Simulation summary

Fe6Pt2PdNi in P4mm
functional: PET-OMat-S (machine-learned potential)
volume of the unit cell: 130.1 Å³
number of formula units Z: 1